First-principles data

r2SCAN meta-GGA run on Cu2Ca3SrO6 in Cm, no. 8 finished: isochoric heat capacity (50 K) = 31 J/(mol K), isochoric heat capacity (100 K) = 110 J/(mol K), isochoric heat capacity (200 K) = 209 J/(mol K), isochoric heat capacity (298 K) = 250 J/(mol K), isochoric heat capacity (600 K) = 286 J/(mol K), isochoric heat capacity (1000 K) = 294 J/(mol K)
r2SCAN meta-GGA run on ZrSr6O8 in Fm-3m, no. 225 finished: isochoric heat capacity (50 K) = 61 J/(mol K), isochoric heat capacity (100 K) = 160 J/(mol K), isochoric heat capacity (200 K) = 278 J/(mol K), isochoric heat capacity (298 K) = 322 J/(mol K), isochoric heat capacity (600 K) = 360 J/(mol K), isochoric heat capacity (1000 K) = 369 J/(mol K)
r2SCAN meta-GGA run on RuLaBa2O6 in R-3, no. 148 finished: isochoric heat capacity (50 K) = 58 J/(mol K), isochoric heat capacity (100 K) = 116 J/(mol K), isochoric heat capacity (200 K) = 180 J/(mol K), isochoric heat capacity (298 K) = 210 J/(mol K), isochoric heat capacity (600 K) = 238 J/(mol K), isochoric heat capacity (1000 K) = 245 J/(mol K)
r2SCAN+U run on Sr5Mn3O12F in P63/m finished: isochoric heat capacity (50 K) = 97 J/(mol K), isochoric heat capacity (100 K) = 223 J/(mol K), isochoric heat capacity (200 K) = 351 J/(mol K), isochoric heat capacity (298 K) = 414 J/(mol K), isochoric heat capacity (600 K) = 485 J/(mol K), isochoric heat capacity (1000 K) = 508 J/(mol K)
r2SCAN meta-GGA run on α-AlLiO2 in R-3m, no. 166 finished: isochoric heat capacity (50 K) = 1.6 J/(mol K), isochoric heat capacity (100 K) = 12.4 J/(mol K), isochoric heat capacity (200 K) = 45.6 J/(mol K), isochoric heat capacity (298 K) = 67.2 J/(mol K), isochoric heat capacity (600 K) = 89.6 J/(mol K), isochoric heat capacity (1000 K) = 96.0 J/(mol K); vs measured: heat capacity 67.83 J/(mol K) (α, 298.15 K)
r2SCAN+rVV10 run on NiPS3 in C2/m, no. 12 finished: isochoric heat capacity (50 K) = 0.45 k_B per atom, isochoric heat capacity (100 K) = 1.30 k_B per atom, isochoric heat capacity (200 K) = 2.19 k_B per atom, isochoric heat capacity (298 K) = 2.55 k_B per atom, isochoric heat capacity (600 K) = 2.86 k_B per atom, isochoric heat capacity (1000 K) = 2.95 k_B per atom
r2SCAN+rVV10 run on BiSr4AsO in I4mm, no. 107 finished: isochoric heat capacity (50 K) = 79.1 J/(mol K), isochoric heat capacity (100 K) = 128.1 J/(mol K), isochoric heat capacity (200 K) = 157.5 J/(mol K), isochoric heat capacity (298 K) = 165.9 J/(mol K), isochoric heat capacity (600 K) = 172.2 J/(mol K), isochoric heat capacity (1000 K) = 173.6 J/(mol K)
r2SCAN meta-GGA run on RePbO4Cl in Pmn21, no. 31 finished: isochoric heat capacity (50 K) = 56.0 J/(mol K), isochoric heat capacity (100 K) = 90.3 J/(mol K), isochoric heat capacity (200 K) = 122.5 J/(mol K), isochoric heat capacity (298 K) = 138.6 J/(mol K), isochoric heat capacity (600 K) = 161.0 J/(mol K), isochoric heat capacity (1000 K) = 168.7 J/(mol K)